## pyrite-type platinum dibismuthide
PBEsol results
cell volume (Z = 4): 303.8 Å³
volume per atom: 25.31 Å³

## In2Al3As3Sb2 (Imm2)
r²SCAN results
volume of the unit cell (20 atoms): 550.0 Å³
volume per atom: 27.50 Å³

## CaZrGeO5 (C2/c)
CHGNet 0.3.0 (machine-learned potential) results
conventional cell volume (32 atoms): 449.5 Å³

## cubic PZO (Pm-3m)
PBE results
cell volume (5 atoms): 72.89 Å³
volume per atom: 14.58 Å³

## Pb4S2SeTe (I-42m)
MS0 results
unit cell volume: 630.3 Å³
number of formula units Z: 2

## NiSiSe (Pca2_1)
r2SCAN+rVV10 results
volume of the conventional unit cell: 182.8 Å³
number of formula units Z: 4

## MnAu9Cu2 (P4/mmm)
PBEsol results
unit cell volume: 194.2 Å³
number of atoms in the cell: 12
volume per atom: 16.19 Å³

## Sc3Pd2Ag4 (C2/c)
r²SCAN results
cell volume V (36 atoms): 644.4 Å³

## Bi3O4(NO3)2 (P2)
optB86b-vdW results
cell volume: 388.8 Å³
number of atoms in the cell: 30

## PdNi2Al3 (P4/mmm)
PET-OMat-S (machine-learned potential) results
volume of the conventional unit cell (6 atoms): 77.23 Å³
volume per atom: 12.87 Å³

## Ac4C2Cl5 (C2/m)
r²SCAN results
volume of the unit cell: 600.4 Å³
number of formula units Z: 2
volume per atom: 27.29 Å³

## Cu6SnGe (P4/mmm)
r²SCAN results
unit cell volume (8 atoms): 105.6 Å³

## CsCuCrCl6 (C2)
r2SCAN+U+rVV10 results
conventional cell volume (18 atoms): 515.3 Å³

## GeSi7 (Pmm2)
GFN1-xTB (tight binding) results
cell volume: 178.2 Å³
number of formula units Z: 1

## polar orthorhombic hafnia (Pca2_1)
MACE-MPA-0 (machine-learned potential) results
unit-cell volume (12 atoms): 134.9 Å³

## Hf3S2Se3Te (P3m1)
rVV10 results
conventional cell volume (Z = 1): 230.2 Å³
volume per atom: 25.58 Å³

## Co3NiSiP7 (P1)
r²SCAN results
unit cell volume (Z = 1): 157.4 Å³

## Na3As-type lithium phosphide
PBE results
unit cell volume: 120.7 Å³
number of formula units Z: 2

## NaNiF5 (P2_12_12_1)
r²SCAN results
unit-cell volume (Z = 4): 321.7 Å³

## Mn3Sb(PO4)4 (Cm)
r2SCAN+U results
unit cell volume: 1170 Å³
number of formula units Z: 4

## In4Ga3Sb3As4 (R3m)
r²SCAN results
unit cell volume (hexagonal axes): 1208 Å³
number of atoms in the cell: 42
volume per atom: 28.76 Å³

## NaAs4O6Br (P6mm)
rev-vdW-DF2 results
conventional cell volume: 221.2 Å³
number of atoms in the cell: 12

## SrCu2Sn2 (I4/mmm)
r²SCAN results
unit-cell volume (Z = 2): 221.8 Å³

## InMoF6 (R-3)
r²SCAN results
conventional cell volume (hexagonal axes): 345.1 Å³
number of formula units Z: 3